First-principles data

r²SCAN+rVV10 gives a tetragonal BaHfN₂ (001)/cubic CdS (100) stack an interfacial work of separation of 1.14 J/m2, a minimum atom–atom distance between film and substrate of 2.19 angstrom and an interfacial dipole energy of -2.14 eV. r²SCAN+rVV10 predicts that a tetragonal HfSiS (001)/hexagonal Co (0001) stack has an interfacial work of separation of 1.75 J/m2, a minimum atom–atom distance between film and substrate of 2.16 angstrom and a ΔΦ (HfSiS relative to Co) of -0.30 eV.